Simulation summary

1. ScPt2B (P6222): r²SCAN density of states at the Fermi level with spin-orbit coupling 0.09 per eV per atom, E_coh (SOC) 6.11 eV/atom
2. K6Na2MnW6O24·12H2O (R-3m): r2SCAN+U μ_Mn 2.74 μB
3. C10H8As3O6V (C2): r2SCAN+D3(BJ) ΔHf -0.2 eV/atom
4. Er2Au2Sn (P42/mnm): r²SCAN ΔHf -0.9 eV/atom